calcium oxide (CaO) (space group P6_3/mmc) by B1WC => unit-cell volume 53.94 Å³, number of formula units Z 2, volume per atom 13.49 Å³
sodium gold iodide (Na3Au2I) (space group P4/mmm) by PBEsol => unit-cell volume 145.9 Å³, number of atoms in the cell 6
tantalum indium carbide (Ta5In2C3) (space group R-3m) by PBEsol => unit-cell volume (hexagonal axes, Z = 3) 431.2 Å³
scandium yttrium gallium nitride (Sc6YGaN8) (space group C2) by PET-OMAD-S (machine-learned potential) => unit-cell volume 364.0 Å³, number of formula units Z 2
defect chalcopyrite ZnGa2S4 by PBE => unit-cell volume 306.4 Å³, number of formula units Z 2
CaSrHfZrO6 (space group F-43m) by PBEsol => unit-cell volume 552.1 Å³, number of formula units Z 4, volume per atom 13.80 Å³
Na2LaSbTe2S2 (space group P2/m) by PET-OMAD-S (machine-learned potential) => unit-cell volume (Z = 1) 228.6 Å³
AlHSe (space group P2_1/c) by r2SCAN+rVV10 => unit-cell volume (12 atoms) 205.0 Å³
tau7-Fe2Al3Si3 by r2SCAN => unit-cell volume (64 atoms) 831.4 Å³, volume per atom 12.99 Å³
cadmium zinc telluride (Cd2Zn5Te7) (space group R3m) by PBEsol => unit-cell volume (hexagonal axes, 42 atoms) 1246 Å³, volume per atom 29.67 Å³
Zr-Ni-Au compound ZrNi8Au3 (space group R3m) by r2SCAN => unit-cell volume (hexagonal axes) 464.0 Å³, number of atoms in the cell 36
Fr-Rb-Ag-Bi compound FrRb2Ag3Bi2 (space group R-3m) by HSE06 => unit-cell volume (hexagonal axes) 904.3 Å³, number of formula units Z 3
La4GeP2S (space group P2/m) by r2SCAN+rVV10 => unit-cell volume 222.5 Å³, number of atoms in the cell 8, volume per atom 27.81 Å³
cobalt vanadium oxide (Co2V2O7) (space group C2/c) by r2SCAN => unit-cell volume (44 atoms) 579.3 Å³, volume per atom 13.17 Å³
hafnium niobium chromium carbide (Hf2Nb2CrC5) (space group R3m) by PBEsol => unit-cell volume (hexagonal axes) 328.2 Å³, number of atoms in the cell 30
zirconium nitride (Zr3N2) (space group C2/m) by PBE => unit-cell volume 146.2 Å³, number of atoms in the cell 10
NaFeP2O7-II by r2SCAN+U => unit-cell volume (Z = 4) 517.0 Å³, volume per atom 11.75 Å³
aluminum gallium tin sulfide (AlGa3Sn4S4) (space group Pm) by rVV10 => unit-cell volume 308.0 Å³, number of formula units Z 1
CsPbAsSe3 (space group P2_13) by r2SCAN+rVV10 => unit-cell volume 889.7 Å³, number of atoms in the cell 24, volume per atom 37.07 Å³
Pt-Zn compound Pt5Zn (space group P4/mmm) by r2SCAN => unit-cell volume (Z = 1) 89.54 Å³
barium titanium telluride (Ba2TiTe4) (space group I4/mmm) by PBEsol => unit-cell volume 482.4 Å³, number of formula units Z 2, volume per atom 34.46 Å³
Ag2Cu2TeO6 (space group C2/m) by r2SCAN (remark: not the ground state) => unit-cell volume 301.6 Å³, number of atoms in the cell 22
LiSn2As2 (space group R-3m) by optB86b-vdW => unit-cell volume (hexagonal axes, 15 atoms) 352.2 Å³
LaRhSbO6 (space group P312) by r2SCAN => unit-cell volume 124.4 Å³, number of formula units Z 1, volume per atom 13.82 Å³
Ir6GeP2 (space group Immm) by r2SCAN => unit-cell volume 265.1 Å³, number of atoms in the cell 18
aluminum sulfide (AlS) (space group P6_3/mmc) by r2SCAN+rVV10 => unit-cell volume (8 atoms) 174.9 Å³
Bi2SbAs5Te6 (space group Pm) by HSE06 => unit-cell volume (Z = 1) 410.5 Å³
VRu2Si (space group P4/mmm) by SCAN+rVV10 => unit-cell volume 50.32 Å³, number of formula units Z 1
aluminum gallium selenide (AlGaSe3) (space group Cc) by PET-MAD-S 1.6 (machine-learned potential) => unit-cell volume (20 atoms) 557.6 Å³
ordered Cs0.5Li0.5LuO2 (space group P6_3mc) by r2SCAN => unit-cell volume (16 atoms) 241.3 Å³
RbAg2SbS4 (space group P3_221) by PBE+D3 => unit-cell volume 628.3 Å³, number of atoms in the cell 24
Cs2AgSbF11 (space group P1) by r2SCAN => unit-cell volume (Z = 1) 274.5 Å³